corundum Al2O3, diffusion of oxygen-site nitrogen via oxygen vacancies, -1 charge state by HSE06 (remark: At the highest saddle the closed shell isn't the lowest electronic state; this method missed its lab check) => three-dimensional diffusion barrier 5.21 eV